Simulation summary

compound & space group & theory & result \\
\hline
Na2CdO2 & P21/c & DFT-r2SCAN & cell volume (Z = 4) 286.0 Å³ \\
Al$_2$Ag$_5$ & R$\bar{3}$m, rhombohedral & EAM (force field) & cell volume (hexagonal axes) 353.3 Å³; number of formula units Z 3 \\